Simulation summary

At the strained cells' levels (r²SCAN, without spin-orbit coupling) level, AlPN2 in Cc (temperature: 300, bands: hse06, carriers: holes, doping: 19) shows a holes' deformation potential of 2.9 eV.